tetragonal Y5Al2Te (I4/mcm, tetragonal) | DFT-r2SCAN | net spin moment with SOC 3.04 μB per formula unit
orthorhombic Sc12Cu5Sn (Immm, orthorhombic) | DFT-r2SCAN | net spin moment with SOC 0.52 μB per formula unit
triclinic Ag6AuF12 (P-1, triclinic) | DFT-r2SCAN | net spin moment with SOC 1.04 μB per formula unit
tetragonal HfTi3Zn2 (P4/mmm, tetragonal) | DFT-r2SCAN | net spin moment with SOC 0.56 μB per formula unit
orthorhombic Sc4Hf (Cmmm, orthorhombic) | DFT-r2SCAN | net spin moment with SOC 0.15 μB per formula unit
tetragonal HfNi15Al4 (P4/mmm, tetragonal) | DFT-r2SCAN | net spin moment with SOC 3.44 μB per formula unit
Ag3IrCl6F2 (C2/m) | DFT-r2SCAN | net spin moment with SOC 1.46 μB per formula unit
Zr12Co6Sb (Im-3) | DFT-r2SCAN | net spin moment with SOC 1.50 μB per formula unit
orthorhombic ScTa5Ru6 (Cmmm, orthorhombic) | DFT-r2SCAN | net spin moment with SOC 1.51 μB per formula unit
rhombohedral Ag2BiTeO6 (R-3, rhombohedral) | DFT-r2SCAN | net spin moment with SOC 0.73 μB per formula unit
Y7Bi4 (C2/m) | r2SCAN+rVV10 | net spin moment with SOC 4.51 μB per formula unit
orthorhombic La5IrGe2 (Pnma, orthorhombic) | DFT-r2SCAN | net spin moment with SOC 0.22 μB per formula unit
monoclinic Sc6TeSe3 (P2_1/m, monoclinic) | DFT-r2SCAN | net spin moment with SOC 0.85 μB per formula unit
WTeS (F-43m) | DFT-r2SCAN | net spin moment with SOC 0.00 μB per formula unit
monoclinic Al2Am2SiO7 (P2_1, monoclinic) | DFT-r2SCAN | net spin moment with SOC 13.71 μB per formula unit
cubic Ca3Ir3Si8 (F-43m, cubic) | DFT-r2SCAN | net spin moment with SOC 0.45 μB per formula unit